When tetragonal scheelite BiVO4 in I41/a is calculated with AM05, the volume of the conventional unit cell (24 atoms) is 303.7 Å³ and the volume per atom is 12.65 Å³.

When LaMn2Ge2 in I4/mmm is calculated with PET-OMat-S (machine-learned potential), the volume of the conventional unit cell is 182.4 Å³ and the number of atoms in the cell is 10.

When TeOF$_2$ in Pca2$_1$, No. 29 is calculated with HSE06+D3(BJ), the volume of the conventional unit cell (16 atoms) is 259.0 Å³.

When Mg$_2$CdNd in Fm-3m, No. 225 is calculated with r²SCAN, the volume of the conventional unit cell is 394.2 Å³ and the number of formula units Z is 4.

When W$_3$SeO$_{12}$ in C2, No. 5 is calculated with r²SCAN, the volume of the conventional unit cell is 352.2 Å³ and the number of atoms in the cell is 32.

When Ca$_2$AuAs in Fm-3m, No. 225 is calculated with r²SCAN, the volume of the conventional unit cell (Z = 4) is 376.9 Å³.

We ran r²SCAN on Y$_2$NiP in Amm2, No. 38 and found that its volume of the conventional unit cell is 162.4 Å³ and its number of atoms in the cell is 8.

When Re$_3$Os in Pm-3m, No. 221 is calculated with GGA-PBE, the volume of the conventional unit cell (Z = 1) is 59.24 Å³.

We ran r²SCAN on Ti$_4$Ni$_2$Pt$_3$ in C2/m, No. 12 and found that its volume of the conventional unit cell is 260.3 Å³ and its number of atoms in the cell is 18.

When NbNi$_2$ in Fd-3m, No. 227 is calculated with MACE-MPA-0 (machine-learned potential), the volume of the conventional unit cell is 314.1 Å³ and the number of atoms in the cell is 24.

When LiAlO$_2$ in Aem2, No. 39 is calculated with MACE-MPA-0 (machine-learned potential), the volume of the conventional unit cell is 340.4 Å³ and the number of atoms in the cell is 32.

We ran GGA-PBEsol on CuSb in P6$_3$/mmc, No. 194 and found that its volume of the conventional unit cell is 75.32 Å³ and its number of formula units Z is 2.